HSE run on BaMoF₆(11̄0) (P1̄), outermost layer F, subsurface F and F, from the bulk band edges finished: conduction band minimum below the vacuum level = 4.86 eV
rMS-RPBEl run on Ca₂AlO₄ (I4/mmm) finished: ΔE_f = -2.56 eV atom⁻¹
r²SCAN run on 4H-SiC finished: hull distance = 0.0 meV per atom, energy of cohesion = 6.44 eV atom⁻¹, mass density = 3.22 g/cm3 [lab value: density 3.21 g/cm³ (4-layer polytype, ceramic, sintered, mixed 4H/6H, powder with 0.6 wt% O); SiC (zincblende, F-43m): cohesive energy 6.15 eV per atom]
r²SCAN run on Ba₂In₂O₅ (Pmm2) (remark: without LO-TO splitting) finished: highest phonon wavenumber at q = 0 (without LO–TO splitting) = 677 cm⁻¹
r²SCAN run on BaY₃Si₂ (Pbcm) finished: ΔE_f = -0.62 eV atom⁻¹
r2SCAN+U run on Ba2NiWO6 (Fm-3m) finished: root-mean-square displacement of Ba along one axis at 298 K = 0.074 Å, root-mean-square displacement of Ni along one axis at 298 K = 0.067 Å, root-mean-square displacement of W along one axis at 298 K = 0.054 Å, root-mean-square displacement of O along one axis at 298 K = 0.080 Å
r²SCAN run on Y₄Ta₂Ga₃C₃ (C2/c) finished: C 2p orbital occupancy per atom = 3.3, mean energy of the filled carbon 2p states measured from the Fermi level = -3.03 eV
r²SCAN run on Hf₄ON (P2₁/c) finished: elastic stiffness C11 = 373 GPa, elastic stiffness C12 = 86.4 GPa, elastic stiffness C13 = 120 GPa, elastic stiffness C22 = 337 GPa, elastic stiffness C23 = 128 GPa, elastic stiffness C33 = 308 GPa
r²SCAN run on Sm3Os (Pnma) finished: elastic stiffness C44 = 18.3 GPa, elastic stiffness C55 = 34.9 GPa, elastic stiffness C66 = 30.3 GPa
GGA-PBEsol run on In₅Ge₃ (P3̄m1) finished: ΔE_f = 0.05 eV atom⁻¹
r2SCAN+SOC run on CuScW₂O₈ (P1̄), holes (remark: The undoped crystal's own electrons and holes change the coefficient by 10 μV/K or more up to 10¹⁹ per cm³ at 900 K, and the second set's often at heavier doping and lower temperature too. Those values, of which some even have their sign reversed, hang on the gap, and on giving electrons and holes the same relaxation time. r2SCAN usually makes a gap too narrow. HSE06 gives these bands a gap of 2.08 eV) finished: thermoelectric power at 900 K and a carrier density of 1e+18 cm⁻³ = -37 μV K⁻¹, thermoelectric power at 900 K and a carrier density of 1e+19 cm⁻³ = 532 μV K⁻¹, thermoelectric power at 900 K and a carrier density of 1e+20 cm⁻³ = 385 μV K⁻¹, thermoelectric power at 900 K and a carrier density of 1e+21 cm⁻³ = 190 μV K⁻¹
rVV10 run on C₃₄H₂₄Se₂ (C2/c) finished: average volume per atom = 9.9 A^3/atom
HSE run on As₂Te₂O₉ (R3̄c) finished: calculated smallest valence-to-conduction band separation at the same k-point = 3.63 eV
r2SCAN+D3(BJ) run on skippenite (Bi2Se2Te) (R-3m) finished: lattice parameter along the a axis = 4.233 Å, cell length c = 29.81 Å, mass density = 7.577 g/cm3, ⟨d_NN⟩ = 2.941 Å, smallest first-neighbour distance of bismuth = 2.868 Å, distance from bismuth to the furthest atom in its first coordination sphere = 3.233 Å [lab value: a = 4.183, c = 29.12 Å (skippenite), density 7.94 g/cm³ (skippenite, calculated from X-ray cell)]
r2SCAN+rVV10 with HSE06 band edges run on cubic germanium(100)/cubic strontium zirconate (100) finished: valence-band edge of Ge above that of SrZrO₃ = 3.91 eV, conduction-band edge of Ge above that of SrZrO₃ = -0.271 eV
r²SCAN run on Ca₂BiTaO₆(110) (P2₁) finished: surface energy = 0.96 J/m2
HSE run on TlVI₄ (P1̄) finished: max abs(m) in V atomic spheres = 2.02 Bohr magnetons
GGA-PBEsol run on Ti₂Co₃Ni₂Al₃ (P4mm), pressurized to 4 GPa (remark: doubtful: the run may have ended in a false, metastable or unconverged electronic or spin state) finished: largest local magnetic moment (spin contribution) = 0.000 Bohr magnetons
r²SCAN run on Sc4Ru2GaSn (R-3m) finished: unscreened free-carrier plasma energy ħω_p = 4.00 eV, lowest bulk plasmon energy = 15.50 eV, absorptance averaged over the solar spectrum in the opaque limit = 47 %, T_vis of a 10 nm film = 30 %, hyperbolic window width = 0.00 eV, average interband ε₂ between 800 and 2500 nm = 30
r²SCAN run on CoNi2Pt3 (Cmmm) finished: cobalt site moment = 2.22 Bohr magnetons
GGA-PBEsol run on LuAlO3 (R-3c) finished: wavenumber of the lowest-lying optical phonon at the Brillouin zone centre (negative if imaginary) = -82.52 cm⁻¹, relative permittivity ε_r (electronic contribution, averaged over directions) = 4.268, zero-frequency electronic refractive index (directional average) = 2.066, signed birefringence (n_ε − n_ω) = -0.041 [lab value: LuAlO3 (Pnma): refractive index 1.94 (single crystal, at 365 nm, Ce-activated)]
HSE run on MnGa (P213), at 10 GPa finished: wavenumber of the lowest-lying optical phonon at the Brillouin zone centre (negative if imaginary) = -55.47 cm⁻¹
r²SCAN run on Y₆GeTe₂S₃ (C2/m) finished: mean energy of the filled tellurium 5s states measured from the Fermi level = -12.61 eV, Te 5p orbital occupancy per atom = 4.5, mean energy of the filled tellurium 5p states measured from the Fermi level = -4.16 eV, S 3p orbital occupancy per atom = 4.7, mean energy of the filled sulfur 3p states measured from the Fermi level = -5.36 eV
r²SCAN run on Ti₅Rh₃ (P4/mmm) finished: orbital-resolved DOS at E_F for Ti 3d (eV⁻¹ per Ti atom) = 0.62, orbital-resolved DOS at E_F for Rh 4d (eV⁻¹ per Rh atom) = 0.54
HSE12s run on BaSrPdAl (R3m), zinc substituting for aluminum (ZnAl), on 1 of 7 sublattice sites finished: electronic DOS in a window of about ±0.4 eV centered on the Fermi energy = 0.764 states/eV per atom
r²SCAN run on Y₂Pd₂In(110) (P4/mbm), outermost layer half a layer of Y, subsurface 2 In finished: electron work function = 3.81 eV
PET-OMat-S (machine-learned potential) run on Ta₂MoPd (P4/mmm) finished: ΔE_f = -0.20 eV atom⁻¹
r2SCAN+U+rVV10 run on BaFe₂Cl₈ (C2/c) finished: effective density of states at the valence band edge at 300 K = 7.2e+20 per cm³, energy separation to the next valence band of the same spin = 0.01 eV
MS-PBEl run on Cu₂In (Fd3̄m) finished: ΔE_f = -0.04 eV atom⁻¹ [lab value: Cu2In (η, P63/mmc): formation enthalpy -24 kJ/mol]
r2SCAN shifted to the HSE06 gap run on Na2S2O8 (P-1) finished: refractive index n (λ → ∞) = 1.55, ε_∞ = 2.41, refractive index at 589 nm = 1.56, birefringence in the long-wavelength limit = 0.114, Δn at 589 nm = 0.122, constringence = 72
r2SCAN+SOC run on Ca2AlTaO6 (P21/c), electrons finished: thermoelectric power at 300 K and a carrier density of 1e+18 cm⁻³ = -587 μV K⁻¹, thermoelectric power at 300 K and a carrier density of 1e+19 cm⁻³ = -391 μV K⁻¹, thermoelectric power at 300 K and a carrier density of 1e+20 cm⁻³ = -212 μV K⁻¹, thermoelectric power at 300 K and a carrier density of 1e+21 cm⁻³ = -89 μV K⁻¹
r2SCAN+SOC run on gamma-MoC (P-6m2), electrons (remark: The undoped crystal's own electrons and holes change the coefficient by 10 μV/K or more up to 10²¹ per cm³ at 300 K, up to 10²¹ at 600 K and up to 10²¹ at 900 K, and the second set's often at heavier doping and lower temperature too. Those values, of which some even have their sign reversed, hang on the overlap, and on giving electrons and holes the same relaxation time. r2SCAN can close a real gap. HSE06 gives these bands no gap) finished: thermoelectric power at 900 K and a carrier density of 1e+18 cm⁻³ = 17 μV K⁻¹, thermoelectric power at 900 K and a carrier density of 1e+19 cm⁻³ = 17 μV K⁻¹, thermoelectric power at 900 K and a carrier density of 1e+20 cm⁻³ = 17 μV K⁻¹, thermoelectric power at 900 K and a carrier density of 1e+21 cm⁻³ = 16 μV K⁻¹